DFT results

| compound | symmetry | theory | bulk modulus [GPa] |
|---|---|---|---|
| lead aluminate (PbAl2O4) | Cm | DFT-r2SCAN | 96 |
| NaGeSb | P63mc | DFT-PBEsol | 30 |